First-principles data

CaPt₃O₆ in No. 65
functional: r2SCAN with spin–orbit coupling
remark: The undoped crystal's own electrons and holes change the coefficient by 10 μV/K or more up to 10¹⁸ per cm³ at 300 K, up to 10²⁰ at 600 K and up to 10²⁰ at 900 K, and the second set's often at heavier doping and lower temperature too. Those values hang on the gap, and on giving electrons and holes the same relaxation time. r2SCAN usually makes a gap too narrow. HSE06 gives these bands a gap of 1.02 eV
Seebeck coefficient S_a of the undoped material at 300 K: -551 μV/K
Seebeck coefficient S_a of the undoped material at 600 K: -362 μV/K
Seebeck coefficient S_a of the undoped material at 900 K: -304 μV/K
intrinsic Seebeck coefficient along the b axis at 300 K: -543 μV/K
intrinsic Seebeck coefficient along the b axis at 600 K: -401 μV/K
intrinsic Seebeck coefficient along the b axis at 900 K: -350 μV/K

HfZr₂Pt₄Sb₄ in No. 121
functional: HSE06 with spin–orbit coupling
intrinsic Seebeck coefficient at 600 K: -274 μV/K
intrinsic Seebeck coefficient at 900 K: -152 μV/K

PdSi₃P₂ in No. 1
functional: r2SCAN with spin–orbit coupling
remark: The undoped crystal's own electrons and holes change the coefficient by 10 μV/K or more up to 10¹⁸ per cm³ at 300 K, up to 10¹⁹ at 600 K and up to 10²⁰ at 900 K, and the second set's often at heavier doping and lower temperature too. Those values, of which some even have their sign reversed, hang on the gap, and on giving electrons and holes the same relaxation time. r2SCAN usually makes a gap too narrow. HSE06 gives these bands a gap of 0.35 eV
intrinsic thermopower along the third most conductive direction at 300 K: 143 μV/K
intrinsic thermopower along the third most conductive direction at 600 K: 120 μV/K
intrinsic thermopower along the third most conductive direction at 900 K: 7 μV/K

RbTlO₂ in No. 166
functional: r2SCAN with spin–orbit coupling
remark: The undoped crystal's own electrons and holes change the coefficient by 10 μV/K or more up to 10¹⁸ per cm³ at 900 K, and the second set's often at heavier doping and lower temperature too. Those values hang on the gap, and on giving electrons and holes the same relaxation time. r2SCAN usually makes a gap too narrow. HSE06 gives these bands a gap of 2.02 eV
intrinsic Seebeck coefficient at 900 K: -555 μV/K

Cs₂PdSb₂ in No. 63
functional: r2SCAN with spin–orbit coupling
remark: The undoped crystal's own electrons and holes change the coefficient by 10 μV/K or more up to 10¹⁹ per cm³ at 900 K, and the second set's often at heavier doping and lower temperature too. Those values, of which some even have their sign reversed, hang on the gap, and on giving electrons and holes the same relaxation time. HSE06 gives these bands a gap of 1.23 eV
Seebeck coefficient S_a of the undoped material at 600 K: -692 μV/K
Seebeck coefficient S_a of the undoped material at 900 K: -541 μV/K
intrinsic Seebeck coefficient along the b axis at 600 K: -339 μV/K
intrinsic Seebeck coefficient along the b axis at 900 K: -206 μV/K
intrinsic Seebeck coefficient along the c axis at 600 K: -93 μV/K
intrinsic Seebeck coefficient along the c axis at 900 K: -123 μV/K

SrGeSe₂ in No. 26
functional: HSE06 with spin–orbit coupling
intrinsic Seebeck coefficient at 600 K: -254 μV/K
intrinsic Seebeck coefficient at 900 K: -214 μV/K

Ta₃AlC₂ in No. 194
functional: HSE06 with spin–orbit coupling
intrinsic Seebeck coefficient at 300 K: -19 μV/K
intrinsic Seebeck coefficient at 600 K: -17 μV/K
intrinsic Seebeck coefficient at 900 K: -17 μV/K

Ag₂CdSnSe₂S₂ in No. 42
functional: r2SCAN with spin–orbit coupling
remark: The undoped crystal's own electrons and holes change the coefficient by 10 μV/K or more up to 10¹⁹ per cm³ at 600 K and up to 10²⁰ at 900 K, and the second set's often at heavier doping and lower temperature too. Those values, of which some even have their sign reversed, hang on the gap, and on giving electrons and holes the same relaxation time. r2SCAN usually makes a gap too narrow. HSE06 gives these bands a gap of 0.91 eV
Seebeck coefficient S_a of the undoped material at 300 K: -153 μV/K
Seebeck coefficient S_a of the undoped material at 600 K: -68 μV/K
Seebeck coefficient S_a of the undoped material at 900 K: -30 μV/K
intrinsic Seebeck coefficient along the b axis at 300 K: -590 μV/K
intrinsic Seebeck coefficient along the b axis at 600 K: -305 μV/K
intrinsic Seebeck coefficient along the b axis at 900 K: -212 μV/K

SrMg2Sb2 in P-3m1
functional: r2SCAN with spin–orbit coupling
remark: The undoped crystal's own electrons and holes change the coefficient by 10 μV/K or more up to 10¹⁸ per cm³ at 900 K, and the second set's often at heavier doping and lower temperature too. Those values hang on the gap, and on giving electrons and holes the same relaxation time. r2SCAN usually makes a gap too narrow. HSE06 gives these bands a gap of 1.27 eV
Seebeck coefficient S_a of the undoped material at 600 K: -400 μV/K
Seebeck coefficient S_a of the undoped material at 900 K: -318 μV/K
intrinsic Seebeck coefficient along the c axis at 600 K: 585 μV/K
intrinsic Seebeck coefficient along the c axis at 900 K: 398 μV/K

Cu₉SbAs₂S₁₂ in No. 121
functional: r2SCAN with spin–orbit coupling
remark: The undoped crystal's own electrons and holes change the coefficient by 10 μV/K or more up to 10²⁰ per cm³ at 300 K, up to 10²⁰ at 600 K and up to 10²¹ at 900 K, and the second set's often at heavier doping and lower temperature too. Those values hang on the overlap, and on giving electrons and holes the same relaxation time. r2SCAN can close a real gap. HSE06 gives these bands a gap of 0.62 eV
intrinsic Seebeck coefficient at 300 K: 35 μV/K
intrinsic Seebeck coefficient at 600 K: 32 μV/K
intrinsic Seebeck coefficient at 900 K: 31 μV/K

Bi₄MgO₈ in No. 2
functional: HSE06 with spin–orbit coupling
S (undoped, highest-σ direction, 900 K): -791 μV/K
intrinsic thermopower along the second most conductive direction at 900 K: -448 μV/K
intrinsic thermopower along the third most conductive direction at 900 K: 612 μV/K

CuGeSiP₃ in No. 8
functional: HSE06 with spin–orbit coupling
intrinsic Seebeck coefficient at 300 K: -135 μV/K
intrinsic Seebeck coefficient at 600 K: -62 μV/K
intrinsic Seebeck coefficient at 900 K: -53 μV/K